When Y$_2$MgAg$_6$ (space group I4/mmm, #139) is calculated with r2SCAN, from the Fermi surface, the direction-averaged plasma frequency is 4.75 eV.
We ran r2SCAN, from the Fermi surface on Ti2Si (space group I4/mcm) and found that its direction-averaged plasma frequency is 3.08 eV.